{"compound": "MgPt5Si", "space_group": "P4/mmm, No. 123", "method": "r2SCAN", "imaginary dielectric function ε_2 (interband only) at 0.5 eV": 31, "imaginary dielectric function ε_2 (interband only) at 0.75 eV": 40, "imaginary dielectric function ε_2 (interband only) at 1 eV": 35, "imaginary dielectric function ε_2 (interband only) at 1.25 eV": 30, "imaginary dielectric function ε_2 (interband only) at 1.5 eV": 31, "imaginary dielectric function ε_2 (interband only) at 2 eV": 23}
{"compound": "Ti8WSn2", "space_group": "Immm, No. 71", "method": "r2SCAN", "electric field gradient V_zz at W [×10²¹ V/m²]": -37.6, "W-site field-gradient asymmetry parameter": 0.16, "electric field gradient V_zz at Sn [×10²¹ V/m²]": 4.60, "Sn-site field-gradient asymmetry parameter": 0.90}
{"compound": "Y6AsO12", "space_group": "R-3", "method": "r2SCAN", "Y c-axis RMS displacement at 298 K [Å]": 0.071, "u_rms,⊥c(Y, 298 K) [Å]": 0.077, "As c-axis RMS displacement at 298 K [Å]": 0.059, "u_rms,⊥c(As, 298 K) [Å]": 0.062, "O c-axis RMS displacement at 298 K [Å]": 0.080, "u_rms,⊥c(O, 298 K) [Å]": 0.083}
{"compound": "CaRhTeO6", "space_group": "P-31c, No. 163", "method": "r2SCAN", "m* of holes parallel to the (001) plane [mₑ]": 3.0, "hole effective mass along [001] [mₑ]": 10}
{"compound": "Ta4WMn5", "space_group": "P4/mmm", "method": "r2SCAN", "absorption cross section per unit volume of a small sphere in water from 400 to 700 nm [μm²/μm³]": 7.1, "absorption cross section per unit volume of a small sphere in water from 700 to 1350 nm [μm²/μm³]": 2.3}
{"compound": "Bi2MnCrO6", "space_group": "P1, No. 1", "method": "r2SCAN+U", "Curie point [K]": 48, "mean-field transition temperature T_MF [K]": 76, "Weiss constant θ [K]": 73, "total magnon bandwidth W_mag [meV]": 23, "spin-wave stiffness [meV Å²]": 23, "exchange stiffness parameter [pJ/m]": 0.52}
{"compound": "TiTeS", "space_group": "P3m1, No. 156", "method": "r2SCAN+rVV10", "density of states at the Fermi level with spin-orbit coupling [per eV per atom]": 0.34}
{"compound": "TaFeAs", "space_group": "F-43m, No. 216", "method": "r2SCAN", "energy above the convex hull [meV atom⁻¹]": 53, "cohesive energy [eV atom⁻¹]": 5.53, "ρ [g/cm3]": 11.43, "SOC-corrected formation energy [eV atom⁻¹]": -0.367}
{"compound": "SrMg5In2", "space_group": "Immm, No. 71", "method": "r2SCAN", "imaginary dielectric function ε_2 (interband only) at 3 eV": 11, "imaginary dielectric function ε_2 (interband only) at 5 eV": 1.8}
{"compound": "Mg2Co3Cu", "space_group": "R-3m", "method": "r2SCAN", "L* value": 81, "a* value": 3, "CIE b*": 2, "C* (CIELAB color)": 4}
{"compound": "MgMn2F6", "space_group": "R-3, No. 148", "method": "r2SCAN+U", "upper limit of the phonon spectrum [cm^-1]": 577, "highest longitudinal-optic mode frequency at the Brillouin zone centre [cm^-1]": 577, "phonon band center [cm^-1]": 268, "Debye temperature from the mean phonon frequency [K]": 515, "largest gap in the vibrational density of states (VDOS) [cm^-1]": 0, "E_ZPE [meV atom⁻¹]": 49.9}
{"compound": "CaYZnIn", "space_group": "P4mm, No. 99", "method": "r2SCAN", "absorption cross section per unit volume of a small sphere in water from 400 to 700 nm [μm²/μm³]": 15, "absorption cross section per unit volume of a small sphere in water from 700 to 1350 nm [μm²/μm³]": 7.7}
{"compound": "amorphous Ti0.82Bi0.18O1.91", "method": "r2SCAN+rVV10", "remark": "a learned potential made the glass; this method failed its lab check; its conductivities tend to be low", "thermal conductivity at 600 K from Allen-Feldman theory [W/m-K]": 1.20}
{"compound": "EuFe4P12", "space_group": "Im-3, No. 204", "method": "r2SCAN", "imaginary dielectric function ε_2 (interband only) at 3 eV": 18, "imaginary dielectric function ε_2 (interband only) at 5 eV": 19}
{"compound": "C4H9NO4Se", "space_group": "Pc, No. 7", "system": "P = 4.5 GPa", "method": "HSE06+D3(BJ)", "calculated energy gap [eV]": 4.9}
{"compound": "Ge2SSe2Te", "space_group": "P3m1, No. 156", "method": "LAK", "average DOS within approximately ±0.2 eV of the Fermi level [states/eV per atom]": 0.377}